Calculated properties

Formula	Symmetry	Case	Method	Remark	Result
TaTiSi	I4/mmm	-	PET-MAD-S 1.6 (machine-learned potential)	-	second-order elastic constant C44 78.21 GPa; Poisson's ratio from the Hill-averaged bulk and shear moduli 0.277; polycrystalline P-wave velocity 5.330 km/s; polycrystalline shear wave velocity 2.960 km/s; elastic-constant Debye temperature TD 393.4 K
TbCuPb	P63mc	-	r²SCAN + SOC	The undoped crystal's own electrons and holes change the coefficient by 10 μV/K or more up to 10²⁰ per cm³ at 300 K, up to 10²⁰ at 600 K and up to 10²¹ at 900 K, and the second set's often at heavier doping and lower temperature too. Those values, of which some even have their sign reversed, hang on the overlap, and on giving electrons and holes the same relaxation time. r2SCAN can close a real gap. In the DFT code and without spin-orbit coupling, HSE06 gives these bands no gap	intrinsic σ/τ at room temperature 68 ×10¹⁸ per Ω m s; intrinsic σ/τ at 600 K 68 ×10¹⁸ per Ω m s; intrinsic σ/τ at 900 K 69 ×10¹⁸ per Ω m s
ilmenite-type ZnMnO3	-	-	DFT-PBEsol	-	max. atomic spin moment ms 2.530 μ_B
Li2NbVSe4	P-6m2	-	DFT-PBEsol	-	hole eff. mass (directional harmonic avg.) 0.973 mₑ; shear modulus (VRH average) 50.73 GPa; isotropic Young's modulus in the Voigt–Reuss–Hill (VRH) scheme 123.2 GPa; second-order elastic constant C11 159.1 GPa; second-order elastic constant C12 41.36 GPa
CoGe4	Ccce	-	DFT-PBEsol	-	bulk modulus 93 GPa
PbTm2Se4	Pnma	-	r²SCAN+rVV10	-	mean Bader charge on lead atoms 1.06 e; mean Bader charge on thulium atoms 1.91 e; mean Bader charge on selenium atoms -1.22 e
Zn3TeS2	Cc	Zn-site Ce (Ce_Zn), 4a position (0.04, 0.24, 0.5), optimal growth conditions for forming this defect	r²SCAN with HSE06 band edges	further charges may be stable	formation energy (charge +2, Fermi level at VBM) -0.08 eV; formation energy (charge +1, Fermi level at VBM) -0.18 eV; formation energy (charge 0, Fermi level at VBM) 2.26 eV
Pb3Nb on amorphous ZrO2	-	-	r²SCAN with HSE06 band edges	a learned potential made the glass; doubtful	ΦBp 3.739 eV
Sc2SbTe	R3m	-	r²SCAN+rVV10	-	dNN(Sc–Sb) 2.85 Å; dNN(Sc–Te) 2.99 Å
Sc5RhAg4	P4/mmm	-	DFT-r2SCAN	-	Sc 3d PDOS at EF (states/eV/Sc atom) 0.82; Rh 4d PDOS at EF (states/eV/Rh atom) 0.55; Ag 4d PDOS at EF (states/eV/Ag atom) 0.065
Ca8Zn3Ag	P422	-	DFT-r2SCAN	doubtful: the k-mesh, or the interpolation on it, may be too coarse	cell length a 7.456 Å; unit-cell edge length c 6.694 Å
CsSmO2	P63/mmc	free carriers (electrons)	r²SCAN + SOC	-	900 K Seebeck coefficient when doped to 1e+18 carriers per cubic centimeter -661 μV/K; 900 K Seebeck coefficient when doped to 1e+19 carriers per cubic centimeter -463 μV/K; 900 K Seebeck coefficient when doped to 1e+20 carriers per cubic centimeter -269 μV/K; 900 K Seebeck coefficient when doped to 1e+21 carriers per cubic centimeter -101 μV/K
TlFe3(SO4)2(OH)6	R-3m	-	r²SCAN+U	-	saturation magnetisation μ_0M_s 0.21 T
ScHfFeCu	P4mm	-	DFT-r2SCAN	-	site-projected magnetic moment of Sc -0.21 μ_B; site-projected magnetic moment of Hf -0.20 μ_B; site-projected magnetic moment of Fe 1.46 μ_B
Ca2PI	R-3m	-	r²SCAN+rVV10	-	dNN(Ca–P) 2.84 Å; dNN(Ca–I) 3.36 Å
BaGaSnH	P3m1	Sn self-interstitial (Sn_i), chemical potential limit: equilibrium with host decomposition phases	r²SCAN with HSE06 band edges	-	formation energy (charge +2, Fermi level at VBM) 2.90 eV; formation energy (charge +1, Fermi level at VBM) 3.71 eV; formation energy (charge 0, Fermi level at VBM) 4.53 eV